Simulation summary

Electron carriers in cubic perovskite SrHfO3 was studied in r²SCAN + SOC, where its Seebeck coefficient at 300 K and a carrier concentration of 1e+18 cm⁻³ equals -481 μV/K, its Seebeck coefficient at 300 K and a carrier concentration of 1e+19 cm⁻³ equals -287 μV/K, its Seebeck coefficient at 300 K and a carrier concentration of 1e+20 cm⁻³ equals -119 μV/K and its Seebeck coefficient at 300 K and a carrier concentration of 1e+21 cm⁻³ equals -40 μV/K. Within GGA-PBEsol, Mg2Hg2ZnTe5 (space group R3m) (remark: doubtful) is found to have an average lattice thermal conductivity at 300 K of 1.705 W/(m K), a phonon thermal conductivity perpendicular to the c-axis at 300 K of 2.036 W/(m K), a κ_ph ∥ c at 300 K of 1.041 W/(m K) and a lattice thermal conductivity (κ_xx + κ_yy + κ_zz)/3 at 300 K with one isotope per element of 1.720 W/(m K). Within HSE06 + SOC, electron carriers in orthorhombic TlBr is found to have a maximum power factor per unit relaxation time (PF/τ) at 300 K of 8.5 ×10¹⁰ W/(m K² s), a maximum power factor per unit relaxation time (PF/τ) at 600 K of 23 ×10¹⁰ W/(m K² s) and a maximum power factor per unit relaxation time (PF/τ) at 900 K of 41 ×10¹⁰ W/(m K² s). Within r²SCAN+rVV10 shifted to the HSE06 gap, Rb2AgYCl6 (space group P2_1/c) is found to have a direct-transition absorption onset at α = 1 × 10⁴ cm⁻¹ of 5.65 eV, a theoretical absorption onset energy minus bandgap of 0.36 eV, a direct-transition absorption onset at α = 10 × 10⁴ cm⁻¹ of 5.73 eV, a direct-transition absorption coefficient α(589 nm) of 0.00 per μm and an ideal solar cell efficiency η (thickness L = 0.5 μm, direct absorption) of 0.0 %.